First-principles data

When ZnNiP4O12 (C2/c) is calculated with r2SCAN+U, the B/G ratio is 1.73, the longitudinal wave velocity is 6.06 km s⁻¹, the transverse sound velocity is 3.46 km s⁻¹, the Debye sound velocity vD is 3.85 km s⁻¹, the Debye temp. is 505 K and the minimum lattice contribution to the thermal conductivity is 1.4 W/m-K. When FeCoPtPd (Pmmm) is calculated with r2SCAN-L (remark: doubtful: it includes the strain energy of another functional's geometry), the formation energy from the elements is -0.09 eV atom⁻¹. When monoclinic CsHBrF (Pm, monoclinic) is calculated with r2SCAN+rVV10, the minimum hydrogen–fluorine bond distance d_min is 0.99 angstrom, the minimum hydrogen–bromine bond distance d_min is 1.96 angstrom and the minimum cesium–fluorine bond distance d_min is 3.13 angstrom. We ran r2SCAN on orthorhombic Ca3GaN3 (Cmcm, orthorhombic) and found that its mh* (∥ b) is 0.32 m₀, its effective hole mass along the crystallographic c axis is 1.2 m₀ and its mh* along a is 8.0 m₀. When the (001) surface of MgIn4Ga4 (I4/mmm) (9.4 Å film) is calculated with LDA, the electron work function is 4.15 eV. When tetragonal ScBiTe (P4/nmm, tetragonal) is calculated with HSE06, the computed band gap Eg is 0.00 eV. We ran HSE06 on triclinic MgCdHg2Se4 (P-1, triclinic) (under biaxial strain of +2.4% in the (010) plane, other dimensions fixed) and found that its computed band gap Eg is 2.12 eV. We ran r2SCAN+rVV10 on orthorhombic CaRhCu (Imma, orthorhombic) and found that its formation energy from the elements is -0.33 eV atom⁻¹.